Simulation summary

Ni1 Pd2 Pt1 [P4mm]
functional: r2SCAN with spin–orbit coupling
spin magnetization: 0.41 T

N2 Ti3 Zn1 [P63/mmc], (0001) slab, Zn-terminated, with Ti beneath
functional: DFT-r2SCAN
electron work function: 4.35 eV

Cu1 Hf1 Mo1 Ti1 [F-43m]
functional: DFT-r2SCAN
CIELAB lightness: 80
a* value: 2
CIE b*: 6
chroma in the CIE L*a*b* colour space: 6

Co3 Nb2 Pt4 [C2/m]
functional: DFT-r2SCAN
bulk modulus K: 232 GPa

Ir5 Ru1 [Cmmm]
functional: DFT-r2SCAN
bare conduction-electron plasma energy Ep: 9.35 eV
lowest unscreened intraband plasma energy over electric-field directions: 8.70 eV
lowest plasmon energy: 20.12 eV
plasmonic quality factor −ε1/ε2 at 633 nm: 0.59
solar absorptivity of the opaque material: 20 %
visible light transmittance of a 10 nm film: 9 %

monoclinic bismuth trioxide, point defect O_{i}, Δμ at the growth limit of lowest defect ΔHf
functional: r2SCAN with HSE06 band edges
formation energy (charge +2, Fermi level at VBM): 0.45 eV
formation energy (charge +1, Fermi level at VBM): 1.64 eV
formation energy (charge 0, Fermi level at VBM): 2.27 eV
formation energy (charge -2, Fermi level at VBM): 4.52 eV

zinc-blende BeTe(110)/rhombohedral AgInO2(01-12) interface
functional: r2SCAN+rVV10 with HSE06 band edges
valence band offset ΔEv (positive if lower in AgInO2): 1.55 eV
conduction band offset ΔEc (positive if lower in AgInO2): 2.31 eV

trigonal HfS2(0001) covered by triclinic In4Sn3O12(01-1)
functional: r2SCAN+rVV10
work of separation (WoS): 0.60 J m-2
shortest interfacial contact distance: 2.00 Å
interface dipole: -0.02 eV

Ba2 F1 O3 Sc1 [I4mm], CB electrons
functional: r2SCAN with spin–orbit coupling
peak τ-scaled power factor σS²/τ at 300 K: 3.1 ×10¹⁰ W/(m K² s)
peak τ-scaled power factor σS²/τ at 600 K: 8.4 ×10¹⁰ W/(m K² s)
peak τ-scaled power factor σS²/τ at 900 K: 18 ×10¹⁰ W/(m K² s)

Ca3 Mn2 O12 Si3 [I41/a]
functional: r2SCAN+U shifted to the HSE06 gap
direct-transition absorption onset at α = 1 × 10⁴ cm⁻¹: 2.99 eV
theoretical excess of the optical onset over the energy gap: 0.01 eV
direct-transition absorption onset at α = 10 × 10⁴ cm⁻¹: 4.42 eV
α at 589 nm (direct transitions only): 0.00 per μm
ideal PCE at 0.5 μm absorber thickness (direct transitions only): 3.0 %

La2 Mg1 Y3 [P-1]
functional: DFT-r2SCAN
5d-projected electron count per La site in the occupied bands: 2.7
occupied La 5d band centre relative to EF: -0.98 eV
4f-projected electron count per La site in the occupied bands: 0.1
occupied La 4f band centre relative to EF: -0.56 eV
4d-projected electron count per Y site in the occupied bands: 2.0
occupied Y 4d band centre relative to EF: -0.87 eV

ordered Sn0.375Si0.125Ge0.5 [Amm2], -0.5% (100) biaxial strain
functional: DFT-PBEsol
min. optical phonon freq. at Γ (imag. as negative): 37.48 cm-1

Ba2Au6AlGe [Immm]
functional: DFT-r2SCAN
modulus of the aluminum nuclear quadrupole coupling e²Qq/h: 5.47 MHz
highest nuclear quadrupole resonance frequency of aluminum: 1.56 MHz
principal EFG component Vzz at the Ge site: -3.48 ×10²¹ V/m²
modulus of the germanium nuclear quadrupole coupling e²Qq/h: 16.5 MHz
highest nuclear quadrupole resonance frequency of germanium: 2.73 MHz

VFeCoRu [Pmmm]
functional: r2SCAN with spin–orbit coupling
magnetocrystalline anisotropy K: 0.73 MJ/m³
MAE: 0.12 meV per magnetic atom
μ₀H_a: 1.4 T
dimensionless magnetic hardness (κ): 0.74
BH_max limit: 331 kJ/m³
spin magnetization: 1.29 T

Al1 Cu1 Hg2 Se4 [I-4]
functional: DFT-r2SCAN
average volume per atom: 25.3 A^3/atom

sinoite (disilicon dinitride oxide)
functional: PBE+D3
bulk modulus K: 112 GPa

Br2 Ca1 H2 [P-1]
functional: DFT-r2SCAN
E_hull: 52 meV per atom
E_coh per atom: 3.22 eV atom⁻¹
calculated density: 3.06 g cm⁻³

Nb3V3N [Fd-3m]
functional: DFT-r2SCAN
average volume per atom: 14.1 A^3/atom

SrPt4As6 [C2/c]
functional: r2SCAN with spin–orbit coupling
remark: The undoped crystal's own electrons and holes change the coefficient by 10 μV/K or more up to 10¹⁹ per cm³ at 600 K and up to 10²⁰ at 900 K, and the second set's often at heavier doping and lower temperature too. Those values, of which some even have their sign reversed, hang on the gap, and on giving electrons and holes the same relaxation time. r2SCAN usually makes a gap too narrow. HSE06 gives these bands a gap of 0.49 eV
S (undoped, τ ∝ 1/DOS, 300 K): -348 uV/K
S (undoped, τ ∝ 1/DOS, 600 K): -243 uV/K
S (undoped, τ ∝ 1/DOS, 900 K): -194 uV/K

Fd-3m YPt2(100) on I4/mcm AgAuF4(100)
functional: r2SCAN+rVV10 with HSE06 band edges
remark: this method failed a lab check: a barrier's change between two metals on one substrate
electron injection barrier: 1.44 eV
hole injection barrier: 0.86 eV

S2 Se1 Te3 Y6 [C2/m]
functional: r2SCAN+rVV10
bare conduction-electron plasma energy Ep: 2.58 eV
lowest unscreened intraband plasma energy over electric-field directions: 1.24 eV
lowest plasmon energy: 16.62 eV
plasmonic quality factor −ε1/ε2 at 633 nm: 0.09
solar absorptivity of the opaque material: 49 %
visible light transmittance of a 10 nm film: 44 %

La2Sc3 [R-3m], (11-20) surface, 6.8 Å film
functional: HSEsol
electron work function: 3.01 eV

Ba3 P2 Se8 [P21/c], point defect Ba_{i}, Δμ at the growth limit of lowest defect ΔHf
functional: r2SCAN+rVV10 with HSE06 band edges
remark: further charges may be stable
formation energy (charge +2, Fermi level at VBM): 1.22 eV
formation energy (charge 0, Fermi level at VBM): 3.65 eV

B6 Ba3 F2 O11 [P21], CB electrons
functional: HSE06 with spin–orbit coupling
S (300 K, doping 1e+18 cm⁻³): -435 uV/K
S (300 K, doping 1e+19 cm⁻³): -242 uV/K
S (300 K, doping 1e+20 cm⁻³): -86 uV/K